Computed values

CuPbTlO2 in P-1 was studied in r²SCAN+rVV10, where its mean atomic volume equals 19.7 A^3/atom.